First-principles data

compound; space group; functional; result
eta carbide (Fe2C); -; PBE; "volume of the unit cell 56.58 Å³; number of atoms in the cell 6"
Ba2LaSbO6; #148; PBEsol; "volume of the unit cell (hexagonal axes) 476.9 Å³; number of formula units Z 3"
NiAuSn8; #21; r2SCAN; "volume of the unit cell 481.7 Å³; number of atoms in the cell 20"
Au2CdSiSeTe3; P1; r2SCAN; "volume of the unit cell 496.5 Å³; number of atoms in the cell 16"